DFT results

## Fe2Co2Pt5Au3 in Cm, no. 8
r2SCAN meta-GGA results
enthalpy of formation: -0.10 eV atom⁻¹

## CaZn4Se5 in I-4m2, no. 119
r2SCAN meta-GGA results
enthalpy of formation: -1.04 eV atom⁻¹

## K2Na3LiNi2O4 in C222, no. 21
DFT (PBEsol) results
enthalpy of formation: -1.10 eV atom⁻¹

## AmWO4 in C2/c, no. 15
r2SCAN+U results
enthalpy of formation: -2.70 eV atom⁻¹

## Lu2HgSiO6 in P4_2/nnm, no. 134
r2SCAN+rVV10 results
enthalpy of formation: -2.73 eV atom⁻¹

## La2SeSO6Cl2 in Pm, no. 6
r2SCAN meta-GGA results
enthalpy of formation: -2.29 eV atom⁻¹

## Ti2Mg in Cmcm, no. 63
DFT (PBEsol) results
enthalpy of formation: 0.19 eV atom⁻¹

## Na3CeSn2Se6 in C2/m, no. 12
r2SCAN+rVV10 results
enthalpy of formation: -1.16 eV atom⁻¹

## Ag2GaSnTe4 in Fmm2
r2SCAN+rVV10 results
enthalpy of formation: -0.17 eV atom⁻¹

## HfAuZn2 in F-43m, no. 216
r2SCAN meta-GGA results
enthalpy of formation: -0.30 eV atom⁻¹

## Sc7Co2Te2 in Imm2
r2SCAN meta-GGA results
enthalpy of formation: -0.59 eV atom⁻¹

## zinc metatitanate (ZnTiO3) in Ima2, no. 46
r2SCAN meta-GGA results
enthalpy of formation: -2.63 eV atom⁻¹
experiment: ZnTiO3 (R-3): formation enthalpy -309.1 kcal/mol (298 K)

## La4Ni3Ir in Pmm2
r2SCAN meta-GGA results
enthalpy of formation: -0.41 eV atom⁻¹

## NaCdSb in P6_3/mmc, no. 194
r2SCAN meta-GGA results
enthalpy of formation: -0.38 eV atom⁻¹

## Hf5ZrGa3N3 in Cm, no. 8
DFT (PBEsol) results
enthalpy of formation: -1.21 eV atom⁻¹

## CaIr2Al7 in I4/mmm, no. 139
PET-OMat-S (machine-learned potential) results
enthalpy of formation: -0.52 eV atom⁻¹

## Rb2NpO2Br4 in C2/m
r2SCAN+U results
enthalpy of formation: -2.10 eV atom⁻¹

## CaZn2Si in R-3m, no. 166
BEEF-vdW results
enthalpy of formation: -0.13 eV atom⁻¹

## Th7Ge2Si11 in Pm
r2SCAN meta-GGA results
enthalpy of formation: -0.64 eV atom⁻¹

## Sc4CoCu3 in P4/mmm
HSE06 hybrid DFT results
remark: doubtful: it includes the strain energy of another functional's geometry
enthalpy of formation: -0.32 eV atom⁻¹

## Eu4Ge4O11 in Cmm2
r2SCAN meta-GGA results
enthalpy of formation: -2.35 eV atom⁻¹

## silver bifluoride (AgHF2) in P6_3/mmc, no. 194
HSE06 hybrid DFT results
enthalpy of formation: -1.41 eV atom⁻¹

## Cu2InCrO4 in P-3m1, no. 164
r2SCAN+U results
enthalpy of formation: -1.53 eV atom⁻¹

## LuAu2 in I4/mmm, no. 139
rev-vdW-DF2 results
enthalpy of formation: -0.88 eV atom⁻¹